Calculated properties

ordered Hf0.25Zr0.25Ti0.5O2 (P2) by DFT (PBEsol) → volume of the unit cell (12 atoms) 152.0 Å³
chalcopyrite CuGaTe2 (I-42d) by DFT (PBEsol) → volume of the conventional unit cell (16 atoms) 428.1 Å³
NiMnSrAs2 (I-4m2) by DFT (PBEsol) → unit cell volume (Z = 2) 185.2 Å³
CuAuSr2As2 (P-6m2) by DFT (PBEsol) → cell volume V (Z = 1) 138.0 Å³, volume per atom 23.00 Å³
Sn2Fe2Y2C (C2/m) by DFT (r2SCAN) → unit cell volume 268.4 Å³, number of atoms in the cell 14, volume per atom 19.17 Å³
Sc2LaO4I (P4/mmm) by DFT (PBEsol) → cell volume V 133.4 Å³, number of formula units Z 1
TiAl3-type Ni3Ta by TPSS → unit-cell volume 96.42 Å³, number of formula units Z 2, volume per atom 12.05 Å³
Fe2Sb3 (R-3c) by MACE-MPA-0 (machine-learned potential) → unit cell volume (hexagonal axes) 597.3 Å³, number of formula units Z 6